Crystal & Space group & Functional & Result \\
\hline
Ag$_{2}$PdF$_{5}$ & C2/c, monoclinic & r²SCAN & stiffness matrix element C$_{44}$ 15.4 GPa; stiffness matrix element C$_{55}$ 21.1 GPa; stiffness matrix element C$_{66}$ 7.4 GPa; stiffness matrix element C$_{15}$ -2.9 GPa; stiffness matrix element C$_{25}$ -14.0 GPa; stiffness matrix element C$_{35}$ -22.6 GPa \\
Y$_{2}$PdPt$_{3}$Ge$_{4}$ & P$\bar{4}$m2, tetragonal & r²SCAN & stiffness matrix element C$_{11}$ 187 GPa; stiffness matrix element C$_{12}$ 98.8 GPa; stiffness matrix element C$_{13}$ 133 GPa; stiffness matrix element C$_{33}$ 183 GPa; stiffness matrix element C$_{44}$ 43.9 GPa; stiffness matrix element C$_{66}$ 19.7 GPa \\
YMnRu & Imma, orthorhombic & r²SCAN & stiffness matrix element C$_{44}$ 51.2 GPa; stiffness matrix element C$_{55}$ 47.3 GPa; stiffness matrix element C$_{66}$ 28.3 GPa \\
CoIr & Pmma & r²SCAN & stiffness matrix element C$_{44}$ 130 GPa; stiffness matrix element C$_{55}$ 104 GPa; stiffness matrix element C$_{66}$ 111 GPa \\
LiBaAlF$_{6}$ & P2$_{1}$/c, monoclinic & r²SCAN & stiffness matrix element C$_{46}$ -2.5 GPa \\
BaMnF6 & R-3 & r²SCAN+U & stiffness matrix element C$_{11}$ 44.8 GPa; stiffness matrix element C$_{12}$ 17.7 GPa; stiffness matrix element C$_{13}$ 10.6 GPa; stiffness matrix element C$_{33}$ 50.7 GPa; stiffness matrix element C$_{44}$ 14.7 GPa; stiffness matrix element C$_{14}$ -3.4 GPa \\
Li$_{2}$SrSnS$_{4}$ & I$\bar{4}$2m, tetragonal & r²SCAN & stiffness matrix element C$_{11}$ 85.3 GPa; stiffness matrix element C$_{12}$ 26.9 GPa; stiffness matrix element C$_{13}$ 28.5 GPa; stiffness matrix element C$_{33}$ 47.8 GPa; stiffness matrix element C$_{44}$ 22.1 GPa; stiffness matrix element C$_{66}$ 23.5 GPa \\
Hf$_{5}$Rh$_{2}$In$_{4}$ & Pbam, orthorhombic & r²SCAN & stiffness matrix element C$_{44}$ 78.1 GPa; stiffness matrix element C$_{55}$ 67.5 GPa; stiffness matrix element C$_{66}$ 61.5 GPa \\
KZnSb & P$\bar{6}$m2, hexagonal & r²SCAN+rVV10 and r²SCAN & stiffness matrix element C$_{11}$ 95.4 GPa; stiffness matrix element C$_{12}$ 29.4 GPa; stiffness matrix element C$_{13}$ 6.0 GPa; stiffness matrix element C$_{33}$ 37.7 GPa; stiffness matrix element C$_{44}$ 11.3 GPa \\
Y$_{4}$ScAs$_{5}$ & I4/m, tetragonal & r²SCAN & stiffness matrix element C$_{11}$ 179 GPa; stiffness matrix element C$_{12}$ 41.9 GPa; stiffness matrix element C$_{13}$ 28.7 GPa; stiffness matrix element C$_{33}$ 190 GPa; stiffness matrix element C$_{44}$ 44.7 GPa; stiffness matrix element C$_{66}$ 57.7 GPa \\
ordered Mg$_{0.5}$Zn$_{2.5}$Au$_{2}$ & C2/m, monoclinic & r²SCAN & stiffness matrix element C$_{11}$ 151 GPa; stiffness matrix element C$_{12}$ 117 GPa; stiffness matrix element C$_{13}$ 77.2 GPa; stiffness matrix element C$_{22}$ 175 GPa; stiffness matrix element C$_{23}$ 79.6 GPa; stiffness matrix element C$_{33}$ 132 GPa \\
C26H36N2O4 & P-1 & r²SCAN+rVV10 & stiffness matrix element C$_{45}$ -3.3 GPa; stiffness matrix element C$_{46}$ 4.4 GPa; stiffness matrix element C$_{56}$ -6.4 GPa \\
Nd$_{4}$Mg$_{3}$Co$_{2}$ & P2/m, monoclinic & r²SCAN & stiffness matrix element C$_{44}$ 32.4 GPa; stiffness matrix element C$_{55}$ 27.5 GPa; stiffness matrix element C$_{66}$ 25.9 GPa; stiffness matrix element C$_{15}$ 3.5 GPa; stiffness matrix element C$_{25}$ 2.3 GPa; stiffness matrix element C$_{35}$ -0.7 GPa \\
C$_{4}$H$_{10}$N$_{8}$O$_{6}$Sr & P$\bar{1}$, triclinic & r²SCAN+rVV10 & stiffness matrix element C$_{24}$ -10.5 GPa; stiffness matrix element C$_{25}$ 4.6 GPa; stiffness matrix element C$_{26}$ -21.1 GPa; stiffness matrix element C$_{34}$ -21.0 GPa; stiffness matrix element C$_{35}$ 3.9 GPa; stiffness matrix element C$_{36}$ -3.2 GPa \\
ZnTiNb$_{2}$O$_{8}$ & P2, monoclinic & r²SCAN & stiffness matrix element C$_{11}$ 294 GPa; stiffness matrix element C$_{12}$ 132 GPa; stiffness matrix element C$_{13}$ 151 GPa; stiffness matrix element C$_{22}$ 224 GPa; stiffness matrix element C$_{23}$ 105 GPa; stiffness matrix element C$_{33}$ 310 GPa \\
NaCa$_{2}$Al$_{4}$(CO$_{3}$)$_{4}$(OH)$_{8}$Cl & P4/nmm, tetragonal & r²SCAN+rVV10 & stiffness matrix element C$_{11}$ 133 GPa; stiffness matrix element C$_{12}$ 57.6 GPa; stiffness matrix element C$_{13}$ 52.2 GPa; stiffness matrix element C$_{33}$ 117 GPa; stiffness matrix element C$_{44}$ 42.0 GPa; stiffness matrix element C$_{66}$ 27.6 GPa \\
MgGe$_{2}$O$_{5}$ & P$\bar{1}$, triclinic & r²SCAN & stiffness matrix element C$_{11}$ 305 GPa; stiffness matrix element C$_{12}$ 104 GPa; stiffness matrix element C$_{13}$ 91.5 GPa; stiffness matrix element C$_{22}$ 271 GPa; stiffness matrix element C$_{23}$ 113 GPa; stiffness matrix element C$_{33}$ 329 GPa \\
CaY$_{12}$Co$_{6}$ & Im$\bar{3}$, cubic & r²SCAN & stiffness matrix element C$_{11}$ 68.3 GPa; stiffness matrix element C$_{12}$ 26.7 GPa; stiffness matrix element C$_{44}$ 20.9 GPa \\
SrPtCd & Pnma, orthorhombic & r²SCAN & stiffness matrix element C$_{44}$ 38.6 GPa; stiffness matrix element C$_{55}$ 23.5 GPa; stiffness matrix element C$_{66}$ 28.6 GPa \\
CaAl$_{2}$Si$_{3}$O$_{10}$ & Cc, monoclinic & r²SCAN & stiffness matrix element C$_{46}$ 13.3 GPa \\
CaNiCu & Imma, orthorhombic & r²SCAN & stiffness matrix element C$_{44}$ 45.1 GPa; stiffness matrix element C$_{55}$ 44.5 GPa; stiffness matrix element C$_{66}$ 29.5 GPa \\
C12H26N6O8 & P-1 & r²SCAN+rVV10 & stiffness matrix element C$_{44}$ 18.6 GPa; stiffness matrix element C$_{55}$ 30.1 GPa; stiffness matrix element C$_{66}$ 15.2 GPa; stiffness matrix element C$_{14}$ -3.7 GPa; stiffness matrix element C$_{15}$ 26.0 GPa; stiffness matrix element C$_{16}$ 5.3 GPa \\
La$_{6}$SnSb$_{2}$Te$_{3}$ & C2/m, monoclinic & r²SCAN+rVV10 & stiffness matrix element C$_{46}$ -9.8 GPa \\
Ag2AlTe3 & Cc & r²SCAN+rVV10 & stiffness matrix element C$_{46}$ -1.7 GPa \\